Computed values

When NiO2 (space group Pa-3) is calculated with DFT-r2SCAN, the unit cell volume is 107.2 Å³ and the number of formula units Z is 4.
We ran DFT-PBEsol on Ga3InZn2O8 (space group R-3m) and found that its unit cell volume (hexagonal axes) is 459.2 Å³ and its number of atoms in the cell is 42.
We ran DFT-PBEsol on Au2Y (space group I4/mmm) and found that its unit cell volume is 121.6 Å³ and its number of atoms in the cell is 6.
We ran DFT-r2SCAN on Ta2Cr3Ni (space group R-3m) and found that its volume of the conventional unit cell (hexagonal axes, 18 atoms) is 239.6 Å³ and its volume per atom is 13.31 Å³.
When Mg3BeSe4 (space group I-42m) is calculated with r2SCAN+rVV10, the volume of the unit cell is 376.5 Å³, the number of atoms in the cell is 16 and the volume per atom is 23.53 Å³.
When CuSrO2 (space group Cmcm) is calculated with vdW-DF-cx, the unit cell volume is 228.2 Å³ and the number of atoms in the cell is 16.
We ran DFT-PBEsol on AlMn2LaMg (space group I-4m2) and found that its unit cell volume (10 atoms) is 187.9 Å³ and its volume per atom is 18.79 Å³.
We ran PET-OMAD-S (machine-learned potential) on Mo4Ru3Al (space group P4/mmm) and found that its volume of the conventional unit cell (Z = 1) is 115.7 Å³.
When VSr2N3 (space group C2/c) is calculated with DFT-r2SCAN, the unit-cell volume is 769.9 Å³ and the number of atoms in the cell is 48.
We ran OFR2 on IrCoNi4Al6 (space group I4mm) and found that its conventional cell volume (Z = 2) is 286.6 Å³.
We ran DFT (LDA) on ZnCdS2 (space group R3m) and found that its volume of the conventional unit cell (hexagonal axes) is 257.0 Å³ and its number of formula units Z is 3.
When AlNaPoTe (space group Ima2) is calculated with r2SCAN+D3(BJ)-ATM, the volume of the conventional unit cell (Z = 4) is 477.0 Å³ and the volume per atom is 29.81 Å³.
When ScCaS2 (space group P63/mmc) is calculated with DFT-PBEsol, the cell volume V (Z = 2) is 154.8 Å³.
We ran r2SCAN+rVV10 on Y2AsO (space group R-3m) and found that its unit-cell volume (hexagonal axes, 12 atoms) is 224.4 Å³ and its volume per atom is 18.70 Å³.
When FeIr2Ni (space group P-6m2) is calculated with SevenNet-l3i5 (machine-learned potential), the unit cell volume (Z = 1) is 50.27 Å³.
We ran PET-OMat-S (machine-learned potential) on CdPtF6 (space group R-3) and found that its unit cell volume (hexagonal axes) is 358.5 Å³ and its number of atoms in the cell is 24.
We ran DFT-r2SCAN on body-centered cubic molybdenum and found that its volume of the unit cell (2 atoms) is 31.28 Å³ and its volume per atom is 15.64 Å³.
We ran DFT-r2SCAN on Ca2GdRuO6 (space group C2/m) and found that its unit cell volume is 263.6 Å³ and its number of atoms in the cell is 20.
When ScCoNiZn (space group F-43m) is calculated with DFT-r2SCAN, the volume of the conventional unit cell is 214.4 Å³ and the number of atoms in the cell is 16.
When GaInSc2 (space group P4/mmm) is calculated with DFT-r2SCAN, the unit cell volume is 81.68 Å³, the number of formula units Z is 1 and the volume per atom is 20.42 Å³.
When PdPt2Ca2Sr2 (space group R3m) is calculated with r2SCAN+SOC, the unit cell volume (hexagonal axes, 21 atoms) is 546.9 Å³.
When Pb3TlSe3F (space group P3m1) is calculated with rev-vdW-DF2, the conventional cell volume (8 atoms) is 221.0 Å³ and the volume per atom is 27.62 Å³.
We ran revPBE on CdZnMg2Te4 (space group Pm) and found that its cell volume V is 276.7 Å³ and its number of formula units Z is 1.
When Ga22Pt4Ir7Li11 (space group C2/m) is calculated with DFT-r2SCAN, the unit cell volume (Z = 2) is 1221 Å³.